Formula; Symmetry; Functional; Remark; Result
SnYZr; P4/nmm; optB88-vdW; -; softest optical mode frequency at q = 0 (negative if unstable) 72.79 1/cm
amorphous AsSbSe (atomic ratio As:Sb:Se = 11:10:79); -; r2SCAN+rVV10; a learned potential made the glass; "harmonic vibrational heat capacity per unit mass at 100 K 0.220 kJ/(kg K); harmonic vibrational heat capacity per unit mass at 150 K 0.257 kJ/(kg K); harmonic vibrational heat capacity per unit mass at 200 K 0.274 kJ/(kg K); harmonic vibrational heat capacity per unit mass at 250 K 0.283 kJ/(kg K); harmonic vibrational heat capacity per unit mass at 300 K 0.288 kJ/(kg K); harmonic vibrational heat capacity per unit mass at 400 K 0.294 kJ/(kg K)"